DFT results

crystal  method  remark  result
cubic ScAl3 (100)/cubic CrN (100)  r²SCAN+rVV10 with HSE06 band edges  this method failed a lab check: a barrier's change between two metals on one substrate  n-type barrier height 0.27 eV; p-type barrier height 1.35 eV
hexagonal Ti (0001)/tetragonal InGaAs2 (100) [zincblende (110)]  r²SCAN+rVV10 with HSE06 band edges  this method failed a lab check: a barrier's change between two metals on one substrate  n-type barrier height -0.23 eV; p-type barrier height 0.79 eV
Si covered by a-Al0.5B0.5O0.6N0.6  r²SCAN with hybrid band edges  a learned potential made the glass; this method failed its lab check  CBO (Al0.5B0.5O0.6N0.6 relative to Si) 1.905 eV; VBO (hole barrier) 2.786 eV
Fm-3m AcH2(111) on Pnma BaCu2S2(101)  r²SCAN+rVV10 with HSE06 band edges  this method failed a lab check: a barrier's change between two metals on one substrate  n-type barrier height 0.256 eV; p-type barrier height 1.78 eV
Zr2Ni on an InAlAs2 (001) substrate  r²SCAN with HSE06 band edges  this method failed its lab check  n-type barrier height 0.47 eV; p-type barrier height 0.89 eV
hexagonal NiSb (0001)/orthorhombic CaH2 (001)  r²SCAN+rVV10 with HSE06 band edges  this method failed a lab check: a barrier's change between two metals on one substrate  n-type barrier height 1.45 eV; p-type barrier height 2.68 eV
Pt (111)/Bi2O3 (010)  r²SCAN+rVV10 with HSE06 band edges  -  n-type barrier height 1.76 eV
tetragonal NbTe4 (100)/rhombohedral Sr2NBr (0001)  r²SCAN+rVV10 with HSE06 band edges  this method failed a lab check: a barrier's change between two metals on one substrate  n-type barrier height 1.77 eV; p-type barrier height 1.11 eV